First-principles data

Ba3Mn1.5V0.5O8 (No. 166), random alloy / r2SCAN+U / energy of formation: -2.61 eV per atom
BaMgO2 (P3121) / hybrid DFT (HSE06) / energy of formation: -2.69 eV per atom
RuMn2As (No. 216) / DFT (r2SCAN) / energy of formation: -0.13 eV per atom
Y3O2F5 (No. 62) / DFT (r2SCAN) / energy of formation: -4.33 eV per atom
Ni3CoLa4O10 (No. 2) / DFT (r2SCAN) / energy of formation: -2.53 eV per atom
UAl3 (Pm-3m) / RPBE / energy of formation: -0.18 eV per atom [lab value: formation enthalpy = -25.2 kcal/mol]
PtYGe2 (No. 63) / DFT (r2SCAN) / energy of formation: -0.87 eV per atom
NbScN2 (No. 194) / DFT (r2SCAN) / energy of formation: -1.87 eV per atom